DFT results

According to r2SCAN meta-GGA, marcasite iron ditelluride has a net moment of 0.00 μB/formula unit.
At the r²SCAN+D3 level, CuAs2O4 (P42/mbc) shows a magnetic moment of 1.00 μB/formula unit.